Calculated properties

triclinic Cu3(PO4)2 [P-1] | DFT-r2SCAN | unit cell volume (Z = 1): 142.3 Å³
orthorhombic magnesium hafnium nitride (MgHf3N) [Cmcm] | DFT-r2SCAN | unit cell volume (20 atoms): 355.2 Å³ | volume per atom: 17.76 Å³
tetragonal gallium bismuth antimonide (Ga2BiSb) [I-42d] | DFT-r2SCAN | unit cell volume: 486.2 Å³ | number of atoms in the cell: 16 | volume per atom: 30.39 Å³
orthorhombic magnesium cadmium vanadium fluoride (Mg3CdV2F12) [Cmm2] | r2SCAN+U | unit cell volume: 436.0 Å³ | number of formula units Z: 2
rhombohedral YAgOSe [R-3m] | DFT-PBEsol | unit cell volume (hexagonal axes): 433.3 Å³ | number of atoms in the cell: 24
cubic intermetallic LaIn3 [Pm-3m] | DFT-PBE | unit cell volume: 109.8 Å³ | number of atoms in the cell: 4
W3MoS6Se2 [Cm] | PBE+D3(BJ) | unit cell volume: 430.4 Å³ | number of atoms in the cell: 24
monoclinic strontium yttrium scandium telluride (SrYScTe4) [P2/m] | DFT-PBEsol | unit cell volume (Z = 1): 241.9 Å³
rock-salt GaN [Fm-3m] | PET-OMat-S (machine-learned potential) | unit cell volume: 78.14 Å³ | number of formula units Z: 4
monoclinic chromium phosphide (CrP4) [C2/c] | BLYP | unit cell volume: 328.6 Å³ | number of formula units Z: 4
orthorhombic strontium magnesium selenide (Sr2MgSe3) [Pnma] | r2SCAN+rVV10 | unit cell volume (Z = 4): 657.4 Å³ | volume per atom: 27.39 Å³
Ag2CdGa2S5 [P21] | DFT-r2SCAN | unit cell volume: 447.2 Å³ | number of formula units Z: 2